Calculated properties

MgVBe2 in P4/mmm, no. 123 / r2SCAN / unit cell volume 49.60 Å³ / number of atoms in the cell 4 / volume per atom 12.40 Å³
GaHPo in Cm, no. 8 / r2SCAN+rVV10 / unit cell volume 328.6 Å³ / number of atoms in the cell 12